Computed values

PBEsol run on 33R-SiC, under an applied pressure of 8 GPa finished: electron effective mass m* = 0.47 m_0 [measured: SiC (phase not stated) at ambient pressure: electron mass 0.6 m_e]
r²SCAN run on LaScS3 in Pnma finished: electron effective mass m* = 1.20 m_0
r2SCAN+rVV10 run on Sr2Bi2Se5 in P-3m1, #164 finished: electron effective mass m* = 0.29 m_0
LAK run on Zr2PtS6 in P-3m1, #164 finished: electron effective mass m* = 0.67 m_0